At the r2SCAN with HSE06 band edges level, F_O in rhombohedral BiAlO3 [R3c] (remark: further charges may be stable) shows a transition level above valence band (+1/0) of 4.01 eV and a transition level below conduction band (+1/0) of 0.13 eV.

At the r2SCAN with HSE06 band edges level, Se_i in Mg2OSe [Pmmn] shows a transition level above valence band (+2/+1) of 0.28 eV, a transition level below conduction band (+2/+1) of 3.29 eV, a transition level above valence band (+1/0) of 0.39 eV, a transition level below conduction band (+1/0) of 3.18 eV, a transition level above valence band (0/-2) of 2.81 eV and a transition level below conduction band (0/-2) of 0.76 eV.